Computed values

1. InTiIrO$_5$ in P-1: r2SCAN+U total magnetic moment 0.00 μB per formula unit
2. Na$_2$CoHfF$_8$ in Cmmm: r2SCAN+U total magnetic moment 3.0 μB per formula unit
3. Hf$_2$TiO$_6$ in P4$_2$/mnm: hybrid DFT (HSE06) total magnetic moment 0.00 μB per formula unit
4. Cr$_3$NiPb$_4$ in P-3m1: DFT (r2SCAN) (remark: another spin order may be lower) total magnetic moment 11.15 μB per formula unit